Computed values

Ga2SSe2 (I4_1md, no. 109) / DFT (r2SCAN) / lowest photon energy hν with α ≥ 10 μm⁻¹: 3.425 eV / optical reflectance for 589 nm light: 19.63 % / n at 589 nm: 2.591 / extinction coefficient k at 589 nm: 0.001 / n at 193 nm: 2.196 / extinction coefficient k at 193 nm: 1.979
CaPbP2O8 (C2/c, no. 15) / hybrid DFT (HSE06) / lowest photon energy hν with α ≥ 10 μm⁻¹: 3.904 eV / optical reflectance for 589 nm light: 9.607 % / n at 589 nm: 1.898 / extinction coefficient k at 589 nm: 0.000 / n at 193 nm: 1.769 / extinction coefficient k at 193 nm: 0.376
PbTiGeO5 (C2/c, no. 15) / hybrid DFT (HSE06) / lowest photon energy hν with α ≥ 10 μm⁻¹: 3.816 eV / optical reflectance for 589 nm light: 15.33 % / n at 589 nm: 2.287 / extinction coefficient k at 589 nm: 0.000 / n at 193 nm: 2.303 / extinction coefficient k at 193 nm: 0.991
LuScTa2N4O2 (Fmm2, no. 42) / r2SCAN+rVV10 / lowest photon energy hν with α ≥ 10 μm⁻¹: 2.337 eV / optical reflectance for 589 nm light: 31.00 % / n at 589 nm: 3.496 / extinction coefficient k at 589 nm: 0.229 / n at 193 nm: 1.891 / extinction coefficient k at 193 nm: 1.624
ScGaN2 (P-3m1, no. 164) / hybrid DFT (HSE06) / lowest photon energy hν with α ≥ 10 μm⁻¹: 2.969 eV / optical reflectance for 589 nm light: 26.00 % / n at 589 nm: 3.080 / extinction coefficient k at 589 nm: 0.040 / n at 193 nm: 2.939 / extinction coefficient k at 193 nm: 1.536
CsKGe2Sb2 (P3m1, no. 156), in the unit cell of CsKGe2As2 / hybrid DFT (HSE06) / lowest photon energy hν with α ≥ 10 μm⁻¹: 2.198 eV / optical reflectance for 589 nm light: 35.90 % / n at 589 nm: 3.952 / extinction coefficient k at 589 nm: 0.376 / n at 193 nm: 1.065 / extinction coefficient k at 193 nm: 2.097
LaGaTe2 (Pmn21) / MS-PBEl / lowest photon energy hν with α ≥ 10 μm⁻¹: 1.660 eV / optical reflectance for 589 nm light: 47.86 % / extinction coefficient k at 589 nm: 1.658 / n at 193 nm: 0.912 / extinction coefficient k at 193 nm: 2.197
BaSrZn2Cl8 (I-4, no. 82) / DD-r2SCANH / lowest photon energy hν with α ≥ 10 μm⁻¹: 8.139 eV / optical reflectance for 589 nm light: 6.318 % / n at 589 nm: 1.671 / extinction coefficient k at 589 nm: 0.000 / n at 193 nm: 1.862 / extinction coefficient k at 193 nm: 0.000